| formula | symmetry | case | functional | remark | result |
|---|---|---|---|---|---|
| In2PAs | P3m1 | (0001) in-plane biaxial strain of -2.4% | DFT-r2SCAN | - | volume 26.2 Å³/atom |
| Sm2ThS5 | Pnma | - | DFT-r2SCAN | - | isochoric specific heat at 298 K 0.267 J/(g K) |
| Ag2MgSnS4 | I-4 | - | DFT-HSE06 | - | electronic permittivity 5.34; refractive index 2.31; birefringence 0.033; reflectance below the gap 0.157; electronic polarisability 27.0 Å³ per formula unit |
| LiLuF4 | P4/nbm | - | DFT-r2SCAN | - | volume 11.3 Å³/atom |
| LiNbO3-type MgSnO3 | - | - | DFT-r2SCAN | - | shear modulus 98.9 GPa; Young's modulus 250 GPa; Poisson ratio 0.26; density 5.70 g/cm³; hydrostatic bulk modulus 175 GPa; universal anisotropy index 0.01 |
| Cs2NaErF6 | Fm-3m | - | DFT-HSE06 | 4f levels left out | computed band gap 9.31 eV |
| α-B2O3 | - | 600 K | DFT-r2SCAN | - | lattice thermal conductivity 5.2 W/(m K); isotopically pure lattice thermal conductivity 5.3 W/(m K); lattice thermal conductivity in 100 nm grains 4.8 W/(m K); lattice thermal diffusivity 1.5 mm²/s; isochoric heat capacity 3.44 MJ/(m³ K); heat capacity weighted anharmonic linewidth percent of frequency 2.6 |
| Fe4Pt3Pd2 | C2/m | (001) facet, film 23.0 angstroms in thickness | r2SCAN+rVV10 | - | net magnetic moment 1.65 μB/atom |